Computed values

| crystal | space group | case | theory | result |
|---|---|---|---|---|
| Ti2MoNi | P4/mmm | - | r2SCAN | bulk modulus B_0 178 GPa |
| SiTe (silicon monotelluride) | Cmc21, orthorhombic | +1.5% strain applied along the [001] axis | HSE06 | calculated direct gap E_g,dir 0.895 eV |
| Zn2ScPd2 | C2/m | - | BEEF-vdW | lowest q = 0 optical phonon frequency ν_opt (minus sign if imaginary) 82.48 cm^-1 |
| K2Ag2SnSe4 | P2/c, monoclinic | 119Sn Mössbauer spectrum | r2SCAN+rVV10 | δ(Sn) relative to CaSnO3 or SnO2 1.58 mm/s; electric quadrupole splitting at the tin nucleus 0.35 mm/s; principal component of the electric field gradient at the tin site -4.12 ×10²¹ V/m²; EFG asymmetry parameter η at the Sn site 0.39 |